DFT results

* Cs3Ag2BaCl9 in P-3m1, No. 164: r²SCAN+rVV10 distance between the nearest silver and chlorine atoms 2.56 Å, distance between the nearest barium and chlorine atoms 2.94 Å, distance between the nearest cesium and chlorine atoms 3.66 Å
* ordered Al0.75Ga0.25PS3Se in P1, No. 1, -1% biaxial strain in the (001) plane: r²SCAN average volume per atom 23.5 Å³ per atom